{"compound": "PF3", "space_group": "P63", "method": "r2SCAN+rVV10", "unit cell volume (Z = 2) [Å³]": 150.1, "volume per atom [Å³]": 18.76}
{"compound": "ZrRhP", "space_group": "Pnma", "method": "r²SCAN", "unit-cell volume [Å³]": 183.4, "number of formula units Z": 4, "volume per atom [Å³]": 15.28}
{"compound": "Y6BiSe5", "space_group": "C2/m", "method": "PET-OMat-S (machine-learned potential)", "cell volume V [Å³]": 607.9, "number of formula units Z": 2}
{"compound": "Ti4CN2", "space_group": "I4/mmm", "method": "SevenNet-0 (machine-learned potential)", "volume of the unit cell (Z = 2) [Å³]": 154.3, "volume per atom [Å³]": 11.02}
{"compound": "LiMg3Ag4", "space_group": "Im-3m", "method": "PBE", "cell volume V (16 atoms) [Å³]": 288.3}
{"compound": "ScInAlN3", "space_group": "P3m1", "method": "SevenNet-0 (machine-learned potential)", "cell volume (Z = 1) [Å³]": 66.49}
{"compound": "Sr3Sn2GeF18", "space_group": "R32", "method": "PBEsol", "volume of the unit cell (hexagonal axes) [Å³]": 1183, "number of formula units Z": 3}
{"compound": "Ba2PdHgO4", "space_group": "P4/mmm", "method": "SevenNet-0 (machine-learned potential)", "volume of the unit cell (8 atoms) [Å³]": 162.5, "volume per atom [Å³]": 20.31}
{"compound": "NbAu2", "space_group": "P6/mmm", "method": "r²SCAN", "volume of the conventional unit cell [Å³]": 51.60, "number of formula units Z": 1}
{"compound": "YbCu3Mn4O12", "space_group": "Im-3", "method": "r²SCAN", "unit cell volume [Å³]": 375.6, "number of atoms in the cell": 40}
{"compound": "PdAuSn8", "space_group": "C222", "method": "PET-OMAD-S (machine-learned potential)", "unit cell volume [Å³]": 482.6, "number of atoms in the cell": 20, "volume per atom [Å³]": 24.13}
{"compound": "Na2NiBr5", "space_group": "I4mm", "method": "r²SCAN", "remark": "doubtful: it relaxed to a cell whose proportions differ from the given one's by over 8%", "volume of the conventional unit cell [Å³]": 494.2, "number of formula units Z": 2}
{"compound": "Cu2STe", "space_group": "R3m", "method": "revTPSS", "unit cell volume (hexagonal axes) [Å³]": 246.1, "number of formula units Z": 3}
{"compound": "α-MnAs", "space_group": "P63/mmc", "method": "AM05", "volume of the conventional unit cell (Z = 2) [Å³]": 58.36}
{"compound": "cubic GaN", "method": "PBEsol", "unit-cell volume (8 atoms) [Å³]": 91.11}
{"compound": "RuNi4", "space_group": "I4/m", "method": "PBEsol", "volume of the unit cell (10 atoms) [Å³]": 109.5}
{"compound": "CdPbGePAs", "space_group": "P1", "method": "vdW-DF2", "unit cell volume (Z = 1) [Å³]": 145.5, "volume per atom [Å³]": 29.09}
{"compound": "YNi2SiAs", "space_group": "Fmm2", "method": "rMS-RPBEl", "conventional cell volume [Å³]": 305.9, "number of formula units Z": 4}
{"compound": "CuNi5S4", "space_group": "C2", "method": "PBEsol", "volume of the unit cell [Å³]": 262.4, "number of formula units Z": 2, "volume per atom [Å³]": 13.12}
{"compound": "NbVMn2", "space_group": "Fm-3m", "method": "r²SCAN", "remark": "doubtful: a missing or small moment may come from starting with too little spin, or none", "volume of the conventional unit cell [Å³]": 207.1, "number of formula units Z": 4}
{"compound": "HgZn4TeSe4", "space_group": "Imm2", "method": "r²SCAN", "unit cell volume (20 atoms) [Å³]": 499.6}
{"compound": "ZrCu4Ga", "space_group": "F-43m", "method": "LDA", "volume of the conventional unit cell [Å³]": 314.7, "number of atoms in the cell": 24}
{"compound": "KSe", "space_group": "Cmce", "method": "r²SCAN", "cell volume V (16 atoms) [Å³]": 560.1}
{"compound": "Pb2ZrTiO6", "space_group": "P4mm", "method": "PET-OMat-S (machine-learned potential)", "volume of the conventional unit cell [Å³]": 142.6, "number of atoms in the cell": 10}